DFT results

compound, symmetry, functional, result
Pt4P3N5, R3, DFT-PBEsol, bulk modulus K 228 GPa
CoPdB2, "Pmc21, no. 26", SevenNet-l3i5 (machine-learned potential), lowest ω_opt(Γ) (< 0 if imaginary) 81.65 1/cm
Ti2Ru3Al, P4/mmm, DFT-HSE06, lowest ω_opt(Γ) (< 0 if imaginary) 122.3 1/cm
Ba2AgAs3, Fmmm, r2SCAN+rVV10, real dielectric function ε_1(633 nm) 8.9; imaginary part of the dielectric function at 633 nm 10